Simulation summary

With r²SCAN+rVV10, we obtain for monoclinic gallium germanium telluride in C2/m (+2.25% uniaxial strain along [100]) a calculated minimum direct band gap of 0.264 eV.
With HSE06, we obtain for SrZnF4 in I41/a (+0.5% biaxial strain in the (100) plane) a calculated minimum direct band gap of 7.557 eV and a median photon energy of the optical transitions of 16.23 eV.